Computed values

According to r2SCAN, orthorhombic Cu2GeSSe2 (Cmc21) has an electron mass (along c) of 0.069 m_e, an electron mass (along a) of 0.13 m_e and an electron mass (along b) of 0.13 m_e. According to HSE06, Ti5Si2N3 (Immm) has a volume of 12.0 Å³/atom.